DFT results

AgInTeSe in Cc, vacancy on the Se sublattice / DD-RSH-CAM / E(2+/0) - E_VBM: 0.34 eV / E_CBM - E(2+/0): 0.88 eV / E(0/−) - E_VBM: 1.16 eV / E_CBM - E(0/−): 0.06 eV
Ge3Sb2O9 in P63/m, O vacancy, site 6h at 0.26 0.19 0.25 / r2SCAN+rVV10 with HSE06 band edges (remark: From another starting structure this defect rearranged the whole cell, so a lower form exists, its energies are upper limits, and its levels may be wrong) / E(0/−) - E_VBM: 3.45 eV / E_CBM - E(0/−): 1.02 eV / E(−/2−) - E_VBM: 3.74 eV / E_CBM - E(−/2−): 0.73 eV